HfPdNi2Ge2 (P4mm), +3% biaxial strain in the (001) plane, other dimensions held | r²SCAN (remark: doubtful) | resistivity at 300 K 103.7 μΩ cm
NiAs-type NiPo | r²SCAN | resistivity at 300 K 14.0 μΩ cm
BaPd3Zn2 (P6/mmm) | r²SCAN | resistivity at 300 K 9.9 μΩ cm
TiPdP (P-62m), at the lattice parameters of ScPdP | PBEsol (remark: doubtful) | resistivity at 300 K 216.0 μΩ cm
SrSn2 (P-3m1) | PBEsol (remark: doubtful) | resistivity at 300 K 63.1 μΩ cm
ScCu2 (I4/mmm) | r²SCAN | resistivity at 300 K 13.0 μΩ cm
LaScS2 (R-3m) | r²SCAN | resistivity at 300 K 22.0 μΩ cm
Ca5Cu2Ga (I4/mcm) | r²SCAN | resistivity at 300 K 58.0 μΩ cm
Pd3In (P63/mmc) | r²SCAN | resistivity at 300 K 12.8 μΩ cm
TiMo2Si6 (C222) | PBEsol | resistivity at 300 K 68.2 μΩ cm
LaCuAl3 (I4mm) | PBEsol | resistivity at 300 K 13.2 μΩ cm
SmPd2Al3 (P6/mmm) | r²SCAN | resistivity at 300 K 15.0 μΩ cm